DFT results

Crystal & Symmetry & System & Functional & Remark & Result \\
\hline
BaSrPb2O6 & I-42m & - & AM05 & doubtful: the cell and its end members may not have kept one structure & formation energy referenced to the I4/mcm phases of BaPbO$_3$ and SrPbO$_3$ 0.323 meV/atom \\
Cd2 O1 S1 & Cmc2$_1$, orthorhombic & - & DFT (r2SCAN) & - & static dielectric constant 14 \\
MnPt2Zn & P4/mmm & - & DFT (r2SCAN) & - & average QTAIM charge of Mn 1.02 e; average QTAIM charge of Pt -0.81 e; average QTAIM charge of Zn 0.61 e \\
ZrP2S6 & P42/m & N on S's site, site 8k at 0.21 0.31 0.18, in the growth that favours it most & r²SCAN with HSE06 band edges & further charges may be stable & defect formation energy ΔH$_D$,q (q = +2, E$_F$ = E$_V$) 1.92 eV; defect formation energy ΔH$_D$,q (q = +1, E$_F$ = E$_V$) 1.51 eV; defect formation energy ΔH$_D$,q (q = -1, E$_F$ = E$_V$) 2.92 eV \\
F8 Mn3 O1 & P-1, triclinic & - & r²SCAN+U & - & electron DOS mass m$_{de}$ 3.0 m_e; conduction band effective density of states N$_c$ at 300 K 1.3e+20 cm⁻³; energy separation to the next conduction band of the same spin 0.33 eV; absolute energy difference between the majority- and minority-spin conduction band edges 1.94 eV; m$_h$ 7.6 m_e; hole density-of-states effective mass 4.7 m_e \\
C1 Mn3 Nb3 & I4$_1$md, tetragonal & - & DFT (r2SCAN) & - & magnetization 0.26 T; spin polarization at the Fermi level 11 % \\
Bi1 C1 O3 & R3m, rhombohedral & - & HSE06 with spin-orbit coupling & - & Rashba contribution to the spin texture at the valence band edge (HSE06) 51 % \\
Ir7 Nb5 & Pmm2, orthorhombic & pressurized to 4 GPa & DFT (r2SCAN) & doubtful: the average over energy may be far from the value at the Fermi level itself, and can even change the other way & DOS near E$_F$ (about ±0.4 eV) 0.768 states/eV per atom \\